r2SCAN meta-GGA run on MgRhZn (space group Amm2) finished: mean Bader charge (Mg) = 1.56 e, mean Bader charge (Rh) = -1.52 e, mean Bader charge (Zn) = -0.04 e